{"compound": "CaDy4Zn5", "space_group": "P4/mmm", "method": "anisotropic Eliashberg theory in PBEsol", "superconducting temperature by anisotropic Eliashberg theory [K]": 2.9}
{"compound": "tetragonal Au5Cu3", "space_group": "I4mm", "system": "under an applied pressure of 2 GPa", "method": "r²SCAN", "volume [Å³ per atom]": 15.2}
{"compound": "monoclinic Li2O2 (lithium peroxide)", "space_group": "C2/m", "system": "neutral missing Li atom, under lithium-rich conditions", "method": "r²SCAN", "unrelaxed formation energy [eV]": 4.42, "change of net moment [μB]": 1}
{"compound": "Ni5Pt6Al", "space_group": "C2/m", "method": "r²SCAN", "states at the Fermi level [per eV per atom]": 0.74}
{"compound": "orthorhombic CsRa2BiO5", "space_group": "Immm", "method": "r²SCAN", "calculated least direct gap [eV]": 1.82, "calculated band gap with spin-orbit coupling [eV]": 1.73}
{"compound": "SnGe2Sb", "space_group": "C2/m", "method": "r2SCAN+rVV10", "density [g/cm³]": 6.16, "energy above competing phases [meV/atom]": 58, "cohesive energy [eV/atom]": 3.55, "states at Fermi level [per eV per atom]": 0.22}
{"compound": "trigonal Zr10Si7", "space_group": "P-31m", "system": "Ga-on-Si substitution (6-fold site), site fraction 1/21", "method": "GGA-PBEsol", "density of states within about 0.4 eV of the Fermi level [states/eV per atom]": 0.635}
{"compound": "La8PtAs3Te4", "space_group": "R-3m", "method": "r2SCAN+rVV10", "states at the Fermi level per eV per atom of its element (La 5d)": 0.60, "states at the Fermi level per eV per atom of its element (La 4f)": 0.064, "states at the Fermi level per eV per atom of its element (Pt 5d)": 0.075, "states at the Fermi level per eV per atom of its element (As 4s)": 0.002, "states at the Fermi level per eV per atom of its element (As 4p)": 0.058, "states at the Fermi level per eV per atom of its element (Te 5s)": 0.003}